formula & symmetry & system & method & remark & theoretical band gap E$_g$ [eV] \\
\hline
GeSi$_2$O$_2$ & P222$_1$ & spin-paired calculation & r²SCAN & - & 0.47 \\
Sb$_2$Te$_5$ & Fdd2 & - & r2SCAN0 & doubtful: it relaxed to a cell whose proportions differ from the given one's by over 8% & 2.12 \\